scheelite-type silver pertechnetate by PW91 => volume of the conventional unit cell (Z = 4) 335.1 Å³
CdZn₂O₃ (space group #36) by MACE-MPA-0 (machine-learned potential) => volume of the conventional unit cell (Z = 4) 330.3 Å³
TaW₃Mo (space group #42) by PBEsol => volume of the conventional unit cell 318.9 Å³, number of atoms in the cell 20, volume per atom 15.95 Å³
titanium orthosilicate (space group #65) by r²SCAN => volume of the conventional unit cell 109.1 Å³, number of atoms in the cell 12, volume per atom 9.090 Å³